DFT results

Crystal	Space group	Method	Result
NaCu2	Fd-3m	AM05	unit-cell volume (Z = 8) 364.3 Å³
NbAsBr	P3m1	PBE+D3(BJ)	cell volume 63.21 Å³; number of atoms in the cell 3
ordered Rb0.5Li1.5Te	C2/m	r²SCAN+rVV10	unit-cell volume (24 atoms) 676.1 Å³
TiHfCr	Imma	r2SCAN	conventional cell volume (12 atoms) 198.6 Å³
Sc2AlN3	P-3m1	PBEsol	volume of the unit cell (6 atoms) 61.42 Å³
CsRh2P2	I4/mmm	r2SCAN	volume of the unit cell 223.3 Å³; number of formula units Z 2
wulfenite (lead molybdenum oxide)	-	LDA	unit-cell volume 337.9 Å³; number of formula units Z 4
Sr7LuZr8(BO3)16	P1	r²SCAN0	volume of the unit cell (80 atoms) 954.4 Å³
LuAlF6	R-3	r2SCAN	unit cell volume (hexagonal axes, 24 atoms) 339.1 Å³
Cs2SiSe4	C2/m	r²SCAN+rVV10	unit cell volume (28 atoms) 980.0 Å³
HfZrSe6	Pm	PBE+D3(BJ)	cell volume V 182.5 Å³; number of formula units Z 1
Pt3TeO8	P63mc	r2SCAN	unit cell volume 306.2 Å³; number of formula units Z 2; volume per atom 12.76 Å³
CsLiTe2	I-42d	r²SCAN+rVV10	unit-cell volume 645.6 Å³; number of formula units Z 4; volume per atom 40.35 Å³
K2Ca2AsBi	P4mm	LDA	unit cell volume (6 atoms) 206.8 Å³
ordered Mg0.5Cd1.5TaPd9	I4mm	r2SCAN	volume of the unit cell (48 atoms) 747.5 Å³
IrSb2	Fm-3m	PBEsol	unit cell volume (Z = 4) 264.3 Å³
Ag2Te3	P21212	r²SCAN+rVV10	cell volume 280.6 Å³; number of formula units Z 2; volume per atom 28.06 Å³
CaO2 (calcium dioxide)	I4/mmm	MACE-MPA-0 (machine-learned potential)	volume of the unit cell (Z = 2) 76.90 Å³; volume per atom 12.82 Å³
NiCuAg3	Cm	AM05	unit cell volume 143.1 Å³; number of atoms in the cell 10
chalcopyrite zinc germanium diarsenide	-	SevenNet-0 (machine-learned potential)	volume of the conventional unit cell 376.7 Å³; number of formula units Z 4; volume per atom 23.54 Å³
Y2AsBi	P4/nmm	HISS	unit-cell volume 257.1 Å³; number of atoms in the cell 8
CaTiO3	P4mm	PBE	volume of the conventional unit cell (Z = 1) 63.70 Å³
Pt4Te3Se5	Pm	r2SCAN	unit-cell volume 270.7 Å³; number of formula units Z 1
NiMoN2	P63/mmc	r2SCAN	unit cell volume (Z = 2) 75.36 Å³
GeSiO4	P2	PBEsol	cell volume V 237.5 Å³; number of formula units Z 3; volume per atom 13.19 Å³
TiAgAl5	P4/mmm	PBEsol	cell volume V (Z = 1) 117.7 Å³
Rb2Sb4O11	C2/m	HSE06	unit-cell volume 1075 Å³; number of atoms in the cell 68
MoIr2	Cmcm	r2SCAN	volume of the conventional unit cell (Z = 4) 174.5 Å³
TaIrZn	Cmcm	r2SCAN	unit cell volume 188.0 Å³; number of atoms in the cell 12; volume per atom 15.67 Å³
C10H16	P-421c	r²SCAN+rVV10	unit cell volume (52 atoms) 366.1 Å³
SnSi3	P-4m2	r2SCAN	cell volume V 93.54 Å³; number of atoms in the cell 4
ordered Hf1.5Ti1.5MoN2	C2	PBEsol	unit-cell volume 321.1 Å³; number of atoms in the cell 24